Task: estimate the r²SCAN+rVV10 result for tetragonal CaScBi in I4/mmm.
Answer: Ca 3d contribution to N(E_F) in states per eV per Ca atom 0.27, Sc 3d contribution to N(E_F) in states per eV per Sc atom 0.92, Bi 6s contribution to N(E_F) in states per eV per Bi atom 0.004 and Bi 6p contribution to N(E_F) in states per eV per Bi atom 0.055

Task: estimate the DFT (r2SCAN) result for cubic Mn2GaS4 in Fd-3m.
Answer: Mn 3d contribution to N(E_F) in states per eV per Mn atom 0.35, Ga 4s contribution to N(E_F) in states per eV per Ga atom 0.019, Ga 4p contribution to N(E_F) in states per eV per Ga atom 0.017 and S 3p contribution to N(E_F) in states per eV per S atom 0.37

Task: estimate the r²SCAN+rVV10 result for monoclinic Ba5Ag2N2 in C2/m.
Answer: Ba 5d contribution to N(E_F) in states per eV per Ba atom 0.21, Ag 4d contribution to N(E_F) in states per eV per Ag atom 0.009 and N 2p contribution to N(E_F) in states per eV per N atom 0.11

Task: estimate the DFT (r2SCAN) result for Pd4BiAs3 in Imm2.
Answer: Pd 4d contribution to N(E_F) in states per eV per Pd atom 0.29, Bi 6s contribution to N(E_F) in states per eV per Bi atom 0.029, Bi 6p contribution to N(E_F) in states per eV per Bi atom 0.32, As 4s contribution to N(E_F) in states per eV per As atom 0.075 and As 4p contribution to N(E_F) in states per eV per As atom 0.48